| Compound | Space group | Method | Result |
|---|---|---|---|
| spinel MgRh2O4 | Fd-3m, No. 227 | MACE-MPA-0 (machine-learned potential) | unit cell volume (Z = 8) 649.6 Å³; volume per atom 11.60 Å³ |
| CsMnBr3 | P63/mmc | LAK | unit cell volume (Z = 2) 334.0 Å³ |
| KGeIO6 | P312, No. 149 | DFT-r2SCAN | unit cell volume 132.5 Å³; number of atoms in the cell 9 |
| TiPdAl | P63/mmc | SG4 | unit cell volume 89.71 Å³; number of atoms in the cell 6; volume per atom 14.95 Å³ |
| ZnCrTiSe3S | Imm2, No. 44 | r2SCAN+rVV10 | unit cell volume 566.2 Å³; number of atoms in the cell 28 |
| BaLaNi2 | Amm2, No. 38 | DFT-r2SCAN | unit cell volume (Z = 2) 219.6 Å³; volume per atom 27.45 Å³ |
| Cs4RbCuO2Se | P4/mmm, No. 123 | DFT-PBEsol | unit cell volume 305.1 Å³; number of atoms in the cell 9 |
| NbTa | P4/mmm, No. 123 | AM05 | unit cell volume 35.96 Å³; number of formula units Z 1 |
| Ba4AsTe2I | I4/mmm | PET-MAD-S 1.6 (machine-learned potential) | unit cell volume (Z = 2) 682.5 Å³ |
| LaYGa2O6 | R32, No. 155 | SevenNet-l3i5 (machine-learned potential) | unit cell volume (hexagonal axes) 354.1 Å³; number of atoms in the cell 30; volume per atom 11.80 Å³ |
| Al3PAsSb | Cm, No. 8 | PET-OMAD-S (machine-learned potential) | unit cell volume (Z = 2) 286.1 Å³ |
| Ga4Sb3P | P-43m, No. 215 | r2SCAN+rVV10 | unit cell volume 209.2 Å³; number of formula units Z 1 |
| B2 NiMn | - | DFT-PBEsol | unit cell volume (Z = 1) 23.76 Å³; volume per atom 11.88 Å³ |
| CdTe | - | SevenNet-l3i5 (machine-learned potential) | unit cell volume 290.9 Å³; number of atoms in the cell 8 |
| ordered SnPbSe0.5Te1.5 | I4/mmm, No. 139 | DFT-PBEsol | unit cell volume (16 atoms) 499.3 Å³ |
| Co3Cu | P-6m2 | MEAM (force field) | unit cell volume (Z = 1) 45.23 Å³; volume per atom 11.31 Å³ |
| Ni2AgCu3 | P4/mmm | r2SCAN+rVV10 | unit cell volume 71.32 Å³; number of formula units Z 1; volume per atom 11.89 Å³ |
| ZrPd8 | Immm, No. 71 | DFT-PBEsol | unit cell volume (18 atoms) 270.7 Å³; volume per atom 15.04 Å³ |
| ordered Fe3Al0.5Ga0.5Si2 | I4/mmm, No. 139 | DFT-HSE06 | unit cell volume 249.8 Å³; number of atoms in the cell 24 |
| Pd2RhTe2 | Ibam, No. 72 | DFT-r2SCAN | unit cell volume 389.8 Å³; number of atoms in the cell 20 |
| La2Bi4O9 | C2 | r2SCAN+rVV10 | unit cell volume (30 atoms) 497.4 Å³ |
| pyrochlore Lu2V2O7 | - | DFT-r2SCAN | unit cell volume 969.9 Å³; number of formula units Z 8 |
| Ag2PbTe3 | Cmc2_1, No. 36 | SevenNet-0 (machine-learned potential) | unit cell volume 874.6 Å³; number of atoms in the cell 24; volume per atom 36.44 Å³ |
| InAlSb2 | P-4m2, No. 115 | PET-OMat-S (machine-learned potential) | unit cell volume 132.8 Å³; number of formula units Z 1; volume per atom 33.20 Å³ |